DFT results

compound, space group, method, result
monoclinic C2H12GaN2O11P3, "Cc, no. 9", r2SCAN+rVV10, average net Bader charge per N atom -1.16 e; average net Bader charge per H atom 0.40 e; average net Bader charge per Ga atom 2.13 e; average net Bader charge per C atom 0.31 e; average net Bader charge per P atom 3.88 e; average net Bader charge per O atom -1.53 e
rhombohedral RbPaN2, "R-3m, no. 166", r2SCAN, d_NN(Pa–N) 2.32 Å; d_NN(Rb–N) 3.13 Å
trigonal Cs2CaCdBr6, "P-3m1, no. 164", r2SCAN+rVV10, V_zz(Cs) 2.70 ×10²¹ V/m²; EFG asymmetry (Cs) 0.00; absolute value of eQV_zz/h at the cesium nucleus 0.224 MHz; highest NQR transition frequency for Cs 0.048 MHz; V_zz(Ca) -0.41 ×10²¹ V/m²; EFG asymmetry (Ca) 0.00
monoclinic Au4GaBi, "C2/m, no. 12", r2SCAN, σ_abs/V for a small spherical nanoparticle in water at λ = 400–700 nm 14 μm²/μm³; σ_abs/V for a small spherical nanoparticle in water at λ = 700–1350 nm 3.2 μm²/μm³